DFT results

| compound | space group | method | volume of the unit cell [Å³] | number of formula units Z | volume per atom [Å³] |
|---|---|---|---|---|---|
| CaGd2O4 | Fd-3m, #227 | DFT (r2SCAN) | 922.3 | 8 | 16.47 |